First-principles data

crystal, space group, method, remark, result
SnCdBr2I2, C2/m, rVV10, doubtful: it relaxed to a cell whose proportions differ from the given one's by over 8%, volume of the unit cell 427.7 Å³; number of atoms in the cell 12; volume per atom 35.64 Å³
C4GePb5, R3m, rev-vdW-DF2, -, volume of the unit cell (hexagonal axes) 622.8 Å³; number of formula units Z 3
AlSb, R-3m, SCAN, -, "volume of the unit cell (hexagonal axes, 6 atoms) 133.4 Å³"
Cu2GeMgSe3Te, Cm, LDA, -, volume of the unit cell 373.7 Å³; number of atoms in the cell 16; volume per atom 23.36 Å³
LuPaIr2, Cm, r2SCAN, -, volume of the unit cell 325.9 Å³; number of formula units Z 4
CPa, Pmmm, r²SCAN+rVV10, -, volume of the unit cell 251.7 Å³; number of atoms in the cell 14
inverse spinel CoGa2O4, Imma, B3LYP, -, volume of the unit cell 294.3 Å³; number of atoms in the cell 28
Ag4La3Pd4, Immm, SevenNet-0 (machine-learned potential), -, volume of the unit cell (Z = 2) 489.6 Å³
GeNb2Si3Ta4Zr2, I4mm, r2SCAN, -, volume of the unit cell 420.1 Å³; number of atoms in the cell 24
Se3Zr, Cmcm, r²SCAN+rVV10, -, volume of the unit cell 391.4 Å³; number of formula units Z 4
Hf3Fe4Si4, Immm, PBE, -, volume of the unit cell 311.7 Å³; number of formula units Z 2
NbSe2Tl, P-6m2, r2SCAN, -, volume of the unit cell (4 atoms) 92.44 Å³
Cs4O4Ti, C2/m, MACE-MPA-0 (machine-learned potential), doubtful: it relaxed to a cell whose proportions differ from the given one's by over 8%, volume of the unit cell 500.8 Å³; number of formula units Z 2
As3BaKMg3, Pmmn, r²SCAN+rVV10, -, volume of the unit cell (Z = 2) 433.1 Å³
CoSiW, Cmcm, r2SCAN, -, volume of the unit cell 287.3 Å³; number of formula units Z 8
hcp Pb, P6_3/mmc, PBEsol, -, volume of the unit cell (2 atoms) 59.52 Å³; volume per atom 29.76 Å³